With r2SCAN meta-GGA, we obtain for In3Te2 [R-3m] a bulk modulus B0 of 33 GPa.
With DFT (PBEsol), we obtain for Ba2SrO3 [Immm] a bulk modulus B0 of 81 GPa.
Calculations on Sc3Cu8Zn [R3m] with r2SCAN meta-GGA yield a bulk modulus B0 of 121 GPa.
With r2SCAN meta-GGA, we obtain for La2Co3Si5 [Ibam] a bulk modulus B0 of 126 GPa.
Calculations on Cs2KI3 [P-3m1] with r2SCAN+rVV10 yield a bulk modulus B0 of 12 GPa.
Calculations on CaCu3Fe2Sb2O12 [Pn-3] with r2SCAN+U+rVV10 yield a bulk modulus B0 of 209 GPa.
Calculations on Ca2ZnSnF8 [P2/m] with r2SCAN meta-GGA yield a bulk modulus B0 of 83 GPa.
Calculations on Ca3Ni3PdO8 [R-3m] with r2SCAN+U yield a bulk modulus B0 of 142 GPa.
Calculations on Ti4Al3Ag [I4/mmm] with DFT (PBEsol) yield a bulk modulus B0 of 124 GPa.
Calculations on Ba3Cu2O5 [Immm] with r2SCAN meta-GGA yield a bulk modulus B0 of 98 GPa.
With r2SCAN+U, we obtain for HgNi6O7 [P-3m1] a bulk modulus B0 of 189 GPa.
Calculations on Ca8Zn2Ga [C2/m] with r2SCAN meta-GGA yield a bulk modulus B0 of 25 GPa.
With r2SCAN meta-GGA, we obtain for HfZr4Ru5 [P4/mmm] a bulk modulus B0 of 196 GPa.
With r2SCAN meta-GGA, we obtain for Sn2P5O15 [Pc] a bulk modulus B0 of 41 GPa.
Calculations on LiAuGe2Cl6 [Pa-3] with r2SCAN meta-GGA yield a bulk modulus B0 of 12 GPa.
Calculations on SrZr3Sb4 [Fmmm] with r2SCAN meta-GGA yield a bulk modulus B0 of 55 GPa.
With r2SCAN+rVV10, we obtain for In27As24S4 [R3] a bulk modulus B0 of 52 GPa.
Calculations on Ca5Pd4Pt [P4/mmm] with r2SCAN meta-GGA yield a bulk modulus B0 of 65 GPa.
Calculations on Y2MnGa6 [Fm-3m] with r2SCAN meta-GGA yield a bulk modulus B0 of 83 GPa.
With PET-OMat-S (machine-learned potential), we obtain for Ca2PdNiZn [Imm2] a bulk modulus B0 of 59 GPa.
Calculations on Mn4GaAl [Cmmm] with DFT (PBEsol) yield a bulk modulus B0 of 229 GPa.
With r2SCAN meta-GGA, we obtain for Cu2AsSe2S [Cmc21] a bulk modulus B0 of 52 GPa.
With DFT (PBEsol), we obtain for LaCuAlSi2 [I-4m2] a bulk modulus B0 of 102 GPa.
With r2SCAN meta-GGA, we obtain for Rb2K12Se7 [P-6] a bulk modulus B0 of 17 GPa.